Calculated properties

r2SCAN+rVV10 predicts that Im-3m Ta(100) on P21/c TaON(11-1) (remark: this method failed a lab check: work of separation) has a work of separation of 3.37 J/m². r2SCAN+rVV10 predicts that C₆H₄N₂O₁₀Zn (#15) has an energy above hull of 449 meV/atom, a cohesive energy of 4.81 eV/atom and a density of 2.48 g/cm³. DFT-r2SCAN gives Zr₆CrRu₅ (#71) a mean spins with what they induce (Cr) of 1.93 μB. r2SCAN+rVV10 predicts that C26H28N4O10 (P-1) has an electrons per atom (filled shells, N 2p) of 3.1 and a band centre from the valence band top (filled shells, N 2p) of -4.62 eV.